When rhombohedral HfHgSe2 [R-3m] is calculated with r²SCAN+rVV10, the energy above hull is 45 meV/atom, the cohesive energy is 4.32 eV/atom, the density is 8.33 g/cm³ and the formation energy with spin-orbit coupling is -1.092 eV/atom.
We ran r²SCAN on monoclinic ordered Na1.5Li0.5NpS3 [C2/m] and found that its energy above hull is 0.0 meV/atom, its cohesive energy is 4.34 eV/atom, its density is 4.57 g/cm³ and its formation energy with spin-orbit coupling is -1.735 eV/atom.
We ran r²SCAN+U on orthorhombic BaCu2(PO4)2·H2O [P2_12_12_1] and found that its energy above hull is 0.0 meV/atom and its density is 4.27 g/cm³.
We ran r²SCAN+rVV10 on orthorhombic GeHgS4Sr [Ama2] and found that its energy above hull is 0.0 meV/atom, its cohesive energy is 3.73 eV/atom, its density is 4.75 g/cm³ and its formation energy with spin-orbit coupling is -1.013 eV/atom.
When CsCl-type thallous iodide [Pm-3m] is calculated with r²SCAN+rVV10, the energy above hull is 9 meV/atom, the cohesive energy is 2.62 eV/atom, the density is 7.50 g/cm³ and the formation energy with spin-orbit coupling is -0.629 eV/atom. In experiments on TlI (Pm-3m), the cohesive energy is 2.14 eV per atom (CsCl type) and the density is 7.37 g/cm³ (high-temperature cubic, powder, 293 K, X-ray density, X-ray diffraction). In experiments on TlI (Cmcm), the formation enthalpy is -29.6 kcal/mol, or -0.642 eV/atom (single crystal, 298 K).
When Sn3TeSeS [P21/m] is calculated with r²SCAN+rVV10, the energy above hull is 41 meV/atom, the cohesive energy is 3.50 eV/atom, the density is 5.80 g/cm³ and the formation energy with spin-orbit coupling is -0.375 eV/atom.
We ran r²SCAN+U+rVV10 on monoclinic Cl6InSnTi [C2] and found that its energy above hull is 54 meV/atom, its density is 3.23 g/cm³ and its formation energy with spin-orbit coupling is -1.396 eV/atom.
When RbCuFeBr5 [P1] is calculated with r²SCAN+U+rVV10, the energy above hull is 53 meV/atom and the density is 4.19 g/cm³.